Calculated properties

Crystal, Space group, System, Functional, Result
Ba6CuAg, P-31c, -, r2SCAN, asymmetry parameter η of the Ba EFG tensor 0.18; asymmetry parameter η of the Cu EFG tensor 0.00
IrRuMnGe, No. 216, 99Ru Mössbauer spectroscopy, r2SCAN, asymmetry parameter η of the Ru EFG tensor 0.00
AlGaZn₂La₄, No. 166, -, r2SCAN, asymmetry parameter η of the Al EFG tensor 0.00; absolute value of the nuclear quadrupole coupling constant of aluminum 0.306 MHz; max. NQR freq. (Al) 0.092 MHz
Cu3CdTi4O12, Im-3, -, r2SCAN+U, asymmetry parameter η of the Ti EFG tensor 0.00; absolute value of the nuclear quadrupole coupling constant of titanium 1.59 MHz; max. NQR freq. (Ti) 0.341 MHz; electric field gradient (EFG) V_zz at oxygen nuclei -2.84 ×10²¹ V/m²; asymmetry parameter η of the O EFG tensor 0.94; absolute value of the nuclear quadrupole coupling constant of oxygen 1.76 MHz